DFT results

Formula; Space group; Functional; Remark; Result
zinc metasilicate; C2/m; rigid-ion Morse (force field); doubtful: it relaxed to a cell whose proportions differ from the given one's by over 8%; "cell volume 215.8 Å³; number of atoms in the cell 20; volume per atom 10.79 Å³"
In₂Ga₂As₃Sb; R3m; DFT (r2SCAN); -; "cell volume (hexagonal axes) 652.3 Å³; number of formula units Z 3; volume per atom 27.18 Å³"
Ca5Cr2BiO10; I4/mmm; PBE+U; -; "cell volume 474.8 Å³; number of atoms in the cell 36; volume per atom 13.19 Å³"
Cr₅CoB₄; P4/m; DFT-PBE; -; cell volume (Z = 1) 88.40 Å³
B1 zinc monosulfide; -; DFT-PBEsol; -; "cell volume 126.6 Å³; number of formula units Z 4"
In₂GaAlSb₄; Pm; DFT-PBE; -; "cell volume 265.4 Å³; number of formula units Z 1"
Rb₂SeCl₆; Fm3̄m; DFT (r2SCAN); -; "cell volume (Z = 4) 1024 Å³; volume per atom 28.44 Å³"
CoNi₁₂Ga₂Sb; P4/mmm; DFT (r2SCAN); -; cell volume (16 atoms) 181.3 Å³
SrO3; Aea2; r²SCAN+D4; -; "cell volume 225.8 Å³; number of formula units Z 4"
Cs₂HgTe₂; Ibam; DFT-PBEsol; -; cell volume (Z = 4) 892.8 Å³
CuZrNb₂Se₆; P6₃/mcm; r²SCAN+rVV10; -; cell volume (20 atoms) 413.8 Å³
RuTeSe; Pmn2₁; DFT (r2SCAN); -; "cell volume 124.6 Å³; number of formula units Z 2"
Lu₄HfO₈; Cmc2₁; DFT (r2SCAN); -; "cell volume (52 atoms) 790.4 Å³; volume per atom 15.20 Å³"
Nb₄VS₈; P6₃/mmc; MACE-MPA-0 (machine-learned potential); -; cell volume (Z = 2) 470.8 Å³
ScTaTcIr; Pmma; DFT (r2SCAN); -; "cell volume 130.1 Å³; number of atoms in the cell 8"
Cu₂HgGeSe₃Te; Cm; hybrid DFT (HSE06); -; "cell volume 396.0 Å³; number of atoms in the cell 16"
Al₂TeO₆; P3̄1m; r²SCAN+rVV10; -; "cell volume 82.89 Å³; number of formula units Z 1"
β-tin elemental silicon; I4₁/amd; SCC-DFTB (tight binding); -; cell volume (4 atoms) 66.30 Å³
Li₃AuSe₂; P4₂/mcm; DFT (r2SCAN); -; "cell volume (12 atoms) 241.0 Å³; volume per atom 20.08 Å³"
CaPtGe; P2₁3; DFT (r2SCAN); -; cell volume (Z = 4) 269.7 Å³
TaRuO4; P21/c; DFT-PBEsol; doubtful; "cell volume 120.6 Å³; number of formula units Z 2"
LiNi₆AsP₃; P6̄m2; DFT-PBE; -; "cell volume 134.4 Å³; number of formula units Z 1"
BaZn₂Si; P6₃/mmc; DFT-PBEsol; -; "cell volume 181.6 Å³; number of atoms in the cell 8"
Sn₃C₅; P4̄3m; DFT (r2SCAN); -; cell volume (8 atoms) 103.6 Å³
LiIrGa₂; Fm3̄m; DFT-PBEsol; -; cell volume (16 atoms) 219.7 Å³
LaAlO3; I4/mcm; DFT (LDA); -; "cell volume 210.9 Å³; number of atoms in the cell 20; volume per atom 10.55 Å³"
sodium zinc antimonide; P6₃mc; DFT (r2SCAN); -; "cell volume 135.2 Å³; number of atoms in the cell 6; volume per atom 22.53 Å³"
Sr6N2BiSb; Fm-3m; DFT (LDA); -; cell volume (Z = 4) 1054 Å³
TaOS; Pmn2₁; DFT-PBE; -; "cell volume 94.77 Å³; number of atoms in the cell 6"
Sc₂SiSe; R3̄m; PET-OMAD-S (machine-learned potential); -; "cell volume (hexagonal axes) 237.6 Å³; number of formula units Z 3"
Hf2TiTe3H6; Cm; PET-MAD-S 1.6 (machine-learned potential); -; "cell volume 326.5 Å³; number of formula units Z 2"
Ti₃Pt₄Sb₄; I4̄2m; DFT (r2SCAN); -; "cell volume 469.3 Å³; number of atoms in the cell 22"